Calculated properties

Compound	Space group	Theory	Maximum magnetic moment on an individual atom [μ_B]	Volume magnetization μ_0M [T]	Fermi-level spin polarization magnitude [%]	Energy advantage of parallel spin alignment over the best alternative arrangement [meV per magnetic atom]
tetragonal EuGa2Te4	I422	PBE	6.88	0.00	0.0	-0.8
orthorhombic Ba2CoFeO5	Pma2	r²SCAN	3.21	0.00	0.0	-119.1